- tetragonal Ca5Ga2Al [I4/mcm, No. 140]: r2SCAN meta-GGA absolute value of the nuclear quadrupole coupling constant of aluminum 1.61 MHz, highest NQR transition frequency for Al 0.483 MHz